{"compound": "triclinic C18H24CuN6O10", "space_group": "P-1", "method": "r2SCAN+rVV10", "electron DOS mass mde [m_0]": 16, "CB effective density of states at 300 K [cm^-3]": 1.6e+21, "energy separation to the next conduction band of the same spin [eV]": 1.36, "absolute energy difference between the majority- and minority-spin conduction band edges [eV]": 1.36, "hole density-of-states effective mass [m_0]": 11, "effective density of states in the valence band at 300 K [cm^-3]": 8.7e+20}
{"compound": "orthorhombic SrInAlS4", "space_group": "Cmcm", "method": "r2SCAN and r2SCAN+rVV10", "ε∞": 4.46, "ε0 − ε∞": 4.82, "refractive index (RI)": 2.11, "optical birefringence": 0.148, "below-bandgap Fresnel reflectance": 0.128, "electronic polarizability [Å³ per formula unit]": 23.1}
{"compound": "orthorhombic CdGaSbS", "space_group": "Pmn21", "method": "r2SCAN+rVV10", "compression modulus [GPa]": 57}
{"compound": "monoclinic Cs3PrHo2S6", "space_group": "C2/m", "method": "r2SCAN+rVV10 shifted to the HSE06 gap", "remark": "4f levels left out", "photon energy hν at the 1 per micron onset of direct absorption [eV]": 3.51, "calculated absorption onset relative to the band gap [eV]": 0.51, "photon energy hν at the 10 per micron onset of direct absorption [eV]": 3.67, "589 nm absorption coefficient due to k-conserving transitions [per μm]": 0.00, "ideal solar cell efficiency η (thickness L = 0.5 μm, direct absorption) [%]": 1.2}
{"compound": "monoclinic WO2(TeO3)", "space_group": "Cc", "method": "r²SCAN", "electron polaron binding energy Ep [meV]": 237, "valence-band Fröhlich constant": 2.46, "binding energy of the hole polaron [meV]": 188, "mean LO phonon frequency ωLO [meV]": 74}
{"compound": "cubic WCr2Al", "space_group": "Fm-3m", "method": "r²SCAN", "mean Bader charge on tungsten atoms [e]": -0.95, "mean Bader charge on chromium atoms [e]": -0.02, "mean Bader charge on aluminum atoms [e]": 1.00}
{"compound": "beta-silicon nitride", "space_group": "P63/m", "system": "(Mg(Si)–Mg(Si)) defect complex", "method": "r²SCAN", "charge-state transition level (2-/3-) referenced to the VBM [eV]": 1.49}
{"compound": "glassy Hf0.59Al0.41O1.795", "method": "r2SCAN+rVV10", "remark": "a learned potential made the glass; this method failed its lab check; its conductivities tend to be low", "κAF(300 K) [W/mK]": 0.905, "thermal diffusivity α at 300 K [mm²/s]": 0.348}
{"compound": "NbF5", "space_group": "C2/m", "method": "r2SCANh", "calculated energy gap [eV]": 6.66}
{"compound": "monoclinic Ag2Sb2MnS6", "space_group": "C2/m", "method": "PBEsol+DMFT", "calculated energy gap [eV]": 0.00}
{"compound": "tetragonal MnHfSnO6", "space_group": "P42nm", "method": "r2SCAN+U", "modulus of elasticity in shear [GPa]": 108, "modulus of elasticity in tension [GPa]": 280, "Poisson coefficient": 0.29, "ρ_calc [g/cm3]": 7.32, "K [GPa]": 218, "A^U": 1.5}
{"compound": "KBiW2O8", "space_group": "C2/c", "method": "r²SCAN", "mean atomic volume [Å3/atom]": 13.8}